Ba2GaSnAs in P21/m
functional: HSE06 + spin-orbit coupling
undoped Seebeck coefficient (third, 600 K): -72 μV/K
undoped Seebeck coefficient (third, 900 K): -95 μV/K

Sc$_2$Te$_3$ in R-3
functional: HSE06 + spin-orbit coupling
undoped Seebeck coefficient (a, 300 K): 399 μV/K
undoped Seebeck coefficient (a, 600 K): 209 μV/K
undoped Seebeck coefficient (a, 900 K): 157 μV/K
undoped Seebeck coefficient (c, 300 K): 803 μV/K
undoped Seebeck coefficient (c, 600 K): 443 μV/K
undoped Seebeck coefficient (c, 900 K): 307 μV/K

SrAuScSe3 in P21/m
functional: HSE06 + spin-orbit coupling
undoped Seebeck coefficient (third, 300 K): -38 μV/K
undoped Seebeck coefficient (third, 600 K): 90 μV/K
undoped Seebeck coefficient (third, 900 K): 82 μV/K

TlLuS$_2$ in R-3m
functional: HSE06 + spin-orbit coupling
undoped Seebeck coefficient (a, 900 K): 16 μV/K
undoped Seebeck coefficient (c, 900 K): 508 μV/K

ZnIn$_2$Te$_2$S$_2$ in P1
functional: r2SCAN + spin-orbit coupling
undoped Seebeck coefficient (900 K): -414 μV/K

YAuGe in P63mc
functional: r2SCAN + spin-orbit coupling
remark: The undoped crystal's own electrons and holes change the coefficient by 10 μV/K or more up to 10²⁰ per cm³ at 300 K, up to 10²⁰ at 600 K and up to 10²⁰ at 900 K, and the second set's often at heavier doping and lower temperature too. Those values, of which some even have their sign reversed, hang on the overlap, and on giving electrons and holes the same relaxation time. r2SCAN can close a real gap. HSE06 gives these bands no gap
undoped Seebeck coefficient (a, 300 K): -25 μV/K
undoped Seebeck coefficient (a, 600 K): -10 μV/K
undoped Seebeck coefficient (a, 900 K): 3 μV/K
undoped Seebeck coefficient (c, 300 K): -44 μV/K
undoped Seebeck coefficient (c, 600 K): -48 μV/K
undoped Seebeck coefficient (c, 900 K): -38 μV/K

LaMoN$_3$ in R3c
functional: r2SCAN + spin-orbit coupling
remark: The undoped crystal's own electrons and holes change the coefficient by 10 μV/K or more up to 10¹⁸ per cm³ at 900 K, and the second set's often at heavier doping and lower temperature too. Those values hang on the gap, and on giving electrons and holes the same relaxation time. r2SCAN usually makes a gap too narrow. HSE06 gives these bands a gap of 1.91 eV
undoped Seebeck coefficient (900 K): -170 μV/K

HfTi2Pd4Sb4 in I-42m
functional: r2SCAN + spin-orbit coupling
remark: The undoped crystal's own electrons and holes change the coefficient by 10 μV/K or more up to 10¹⁸ per cm³ at 600 K and up to 10¹⁹ at 900 K, and the second set's often at heavier doping and lower temperature too. Those values hang on the gap, and on giving electrons and holes the same relaxation time
undoped Seebeck coefficient (600 K): 103 μV/K
undoped Seebeck coefficient (900 K): 69 μV/K

Ba2MgP2 in Ibam
functional: HSE06 + spin-orbit coupling
undoped Seebeck coefficient (a, 600 K): -372 μV/K
undoped Seebeck coefficient (a, 900 K): -326 μV/K
undoped Seebeck coefficient (b, 900 K): -199 μV/K
undoped Seebeck coefficient (c, 900 K): -132 μV/K

Ca3SiO in Imma
functional: r2SCAN + spin-orbit coupling
remark: The undoped crystal's own electrons and holes change the coefficient by 10 μV/K or more up to 10¹⁸ per cm³ at 600 K and up to 10¹⁹ at 900 K, and the second set's often at heavier doping and lower temperature too. Those values hang on the gap, and on giving electrons and holes the same relaxation time. r2SCAN usually makes a gap too narrow. HSE06 gives these bands a gap of 0.58 eV
undoped Seebeck coefficient (300 K): -39 μV/K
undoped Seebeck coefficient (600 K): 31 μV/K
undoped Seebeck coefficient (900 K): 47 μV/K

SbAs$_3$Se$_6$ in P2$_1$/m
functional: HSE06 + spin-orbit coupling
undoped Seebeck coefficient (best conducting, 600 K): -433 μV/K
undoped Seebeck coefficient (best conducting, 900 K): -322 μV/K
undoped Seebeck coefficient (second, 600 K): -293 μV/K
undoped Seebeck coefficient (second, 900 K): -192 μV/K
undoped Seebeck coefficient (third, 600 K): -346 μV/K
undoped Seebeck coefficient (third, 900 K): -238 μV/K

Na$_3$Bi in Fm-3m
functional: HSE06 + spin-orbit coupling
undoped Seebeck coefficient (300 K): -65 μV/K
undoped Seebeck coefficient (600 K): -67 μV/K
undoped Seebeck coefficient (900 K): -86 μV/K

SrIn$_2$ in P6$_3$/mmc
functional: HSE06 + spin-orbit coupling
undoped Seebeck coefficient (300 K): -22 μV/K
undoped Seebeck coefficient (600 K): -40 μV/K
undoped Seebeck coefficient (900 K): -52 μV/K

LiBiPd$_2$O$_4$ in P4/nmm
functional: HSE06 + spin-orbit coupling
undoped Seebeck coefficient (a, 900 K): -474 μV/K
undoped Seebeck coefficient (c, 900 K): -130 μV/K

α-GaGeTe
functional: r2SCAN + spin-orbit coupling
remark: The undoped crystal's own electrons and holes change the coefficient by 10 μV/K or more up to 10¹⁸ per cm³ at 600 K and up to 10¹⁹ at 900 K, and the second set's often at heavier doping and lower temperature too. Those values, of which some even have their sign reversed, hang on the gap, and on giving electrons and holes the same relaxation time. r2SCAN usually makes a gap too narrow. HSE06 gives these bands a gap of 0.80 eV
undoped Seebeck coefficient (300 K): -52 μV/K
undoped Seebeck coefficient (600 K): -93 μV/K
undoped Seebeck coefficient (900 K): -102 μV/K

BeP$_2$ in P2$_1$/c
functional: r2SCAN + spin-orbit coupling
undoped Seebeck coefficient (600 K): 44 μV/K

zinc-blende GaP
functional: r2SCAN + spin-orbit coupling
undoped Seebeck coefficient (900 K): -134 μV/K

CuInSeS in Cc
functional: r2SCAN + spin-orbit coupling
remark: The undoped crystal's own electrons and holes change the coefficient by 10 μV/K or more up to 10¹⁸ per cm³ at 300 K, up to 10¹⁹ at 600 K and up to 10²⁰ at 900 K, and the second set's often at heavier doping and lower temperature too. Those values, of which some even have their sign reversed, hang on the gap, and on giving electrons and holes the same relaxation time. r2SCAN usually makes a gap too narrow. HSE06 gives these bands a gap of 1.00 eV
undoped Seebeck coefficient (best conducting, 300 K): -289 μV/K
undoped Seebeck coefficient (best conducting, 600 K): -141 μV/K
undoped Seebeck coefficient (best conducting, 900 K): -102 μV/K
undoped Seebeck coefficient (second, 300 K): -332 μV/K
undoped Seebeck coefficient (second, 600 K): -153 μV/K
undoped Seebeck coefficient (second, 900 K): -106 μV/K

AgZnInSe$_3$ in Cm
functional: HSE06 + spin-orbit coupling
undoped Seebeck coefficient (600 K): -506 μV/K
undoped Seebeck coefficient (900 K): -340 μV/K

6R-CaGe$_2$
functional: HSE06 + spin-orbit coupling
undoped Seebeck coefficient (a, 300 K): -56 μV/K
undoped Seebeck coefficient (a, 600 K): -88 μV/K
undoped Seebeck coefficient (a, 900 K): -106 μV/K
undoped Seebeck coefficient (c, 300 K): -7 μV/K
undoped Seebeck coefficient (c, 600 K): -4 μV/K

Sb$_4$Se$_3$S$_3$ in P2$_1$/m
functional: HSE06 + spin-orbit coupling
undoped Seebeck coefficient (best conducting, 900 K): -673 μV/K
undoped Seebeck coefficient (second, 900 K): -168 μV/K
undoped Seebeck coefficient (third, 900 K): -109 μV/K

Y$_4$Te$_3$Se$_2$S$_2$ in C2/m
functional: r2SCAN + spin-orbit coupling
undoped Seebeck coefficient (best conducting, 900 K): -913 μV/K
undoped Seebeck coefficient (second, 900 K): 470 μV/K
undoped Seebeck coefficient (third, 900 K): 528 μV/K

CuAlTeS in Cc
functional: r2SCAN + spin-orbit coupling
undoped Seebeck coefficient (best conducting, 900 K): -269 μV/K
undoped Seebeck coefficient (second, 900 K): -630 μV/K
undoped Seebeck coefficient (third, 900 K): -775 μV/K

CdZn$_2$Te$_3$ in Cc
functional: r2SCAN + spin-orbit coupling
undoped Seebeck coefficient (best conducting, 900 K): -462 μV/K
undoped Seebeck coefficient (second, 900 K): -471 μV/K
undoped Seebeck coefficient (third, 900 K): -457 μV/K